Calculated properties

CsVO(PO4) [P212121] was studied in r2SCAN+U, where its N_V (300 K) equals 1.7e+21 per cm³, its valence-band separation E_v1 − E_v2 within the VBM spin channel equals 0.00 eV and its depth of the opposite-spin valence-band top below the VBM equals 1.73 eV.

Within r2SCAN+U+rVV10, RbHgFe2Cl8 [C2/m] is found to have a N_V (300 K) of 4.1e+20 per cm³, a valence-band separation E_v1 − E_v2 within the VBM spin channel of 1.88 eV and a depth of the opposite-spin valence-band top below the VBM of 1.67 eV.

orthorhombic ordered AgHg0.5Cd0.5F4 [No. 22] was studied in r2SCAN, where its N_V (300 K) equals 2.7e+20 per cm³, its valence-band separation E_v1 − E_v2 within the VBM spin channel equals 0.00 eV and its depth of the opposite-spin valence-band top below the VBM equals 0.22 eV.

monoclinic PrCe2Na3S6 [No. 12] was studied in r2SCAN, where its N_V (300 K) equals 1.4e+21 per cm³, its valence-band separation E_v1 − E_v2 within the VBM spin channel equals 0.00 eV and its depth of the opposite-spin valence-band top below the VBM equals 2.01 eV.

Within r2SCAN+U, monoclinic FeCo3O8 [No. 9] is found to have a N_V (300 K) of 3.8e+20 per cm³, a valence-band separation E_v1 − E_v2 within the VBM spin channel of 0.00 eV and a depth of the opposite-spin valence-band top below the VBM of 0.47 eV.

Within r2SCAN, triclinic CuLi2P4O12 [No. 2] is found to have a N_V (300 K) of 2.9e+20 per cm³, a valence-band separation E_v1 − E_v2 within the VBM spin channel of 0.58 eV and a depth of the opposite-spin valence-band top below the VBM of 0.43 eV.

triclinic NiH10P4O16 [No. 2] was studied in r2SCAN+U+rVV10, where its N_V (300 K) equals 4.3e+20 per cm³, its valence-band separation E_v1 − E_v2 within the VBM spin channel equals 0.07 eV and its depth of the opposite-spin valence-band top below the VBM equals 0.04 eV.

Within r2SCAN+U, triclinic Ti5Mn3Ca3Sr5O24 [No. 1] is found to have a N_V (300 K) of 1.9e+20 per cm³, a valence-band separation E_v1 − E_v2 within the VBM spin channel of 0.00 eV and a depth of the opposite-spin valence-band top below the VBM of 0.03 eV.

triclinic V6O7F5 [No. 1] was studied in r2SCAN+U, where its N_V (300 K) equals 1.6e+20 per cm³, its valence-band separation E_v1 − E_v2 within the VBM spin channel equals 0.12 eV and its depth of the opposite-spin valence-band top below the VBM equals 2.16 eV.

Within r2SCAN+U, monoclinic FeCo3Sr6O12 [No. 5] is found to have a N_V (300 K) of 2.4e+20 per cm³, a valence-band separation E_v1 − E_v2 within the VBM spin channel of 0.01 eV and a depth of the opposite-spin valence-band top below the VBM of 0.25 eV.

tetragonal FeCs3Br5 [No. 140] was studied in r2SCAN+U+rVV10, where its N_V (300 K) equals 3.1e+20 per cm³, its valence-band separation E_v1 − E_v2 within the VBM spin channel equals 0.00 eV and its depth of the opposite-spin valence-band top below the VBM equals 0.46 eV.

trigonal CrZnRbCl6 [No. 149] was studied in r2SCAN+U+rVV10, where its N_V (300 K) equals 5.5e+20 per cm³, its valence-band separation E_v1 − E_v2 within the VBM spin channel equals 0.00 eV and its depth of the opposite-spin valence-band top below the VBM equals 0.20 eV.

Within r2SCAN+U+rVV10, monoclinic VMgCsBr6 [No. 5] is found to have a N_V (300 K) of 4.9e+20 per cm³, a valence-band separation E_v1 − E_v2 within the VBM spin channel of 0.04 eV and a depth of the opposite-spin valence-band top below the VBM of 0.45 eV.

Within r2SCAN+U, triclinic MnNa4O4 [No. 2] is found to have a N_V (300 K) of 1.4e+20 per cm³, a valence-band separation E_v1 − E_v2 within the VBM spin channel of 0.02 eV and a depth of the opposite-spin valence-band top below the VBM of 1.78 eV.

monoclinic Cr4GdRb5O16 [No. 10] was studied in r2SCAN, where its N_V (300 K) equals 6.8e+20 per cm³, its valence-band separation E_v1 − E_v2 within the VBM spin channel equals 0.04 eV and its depth of the opposite-spin valence-band top below the VBM equals 0.00 eV.

monoclinic ordered Mg0.5Zn0.5VO3 [No. 8] was studied in r2SCAN+U, where its N_V (300 K) equals 3.4e+20 per cm³, its valence-band separation E_v1 − E_v2 within the VBM spin channel equals 0.09 eV and its depth of the opposite-spin valence-band top below the VBM equals 1.57 eV.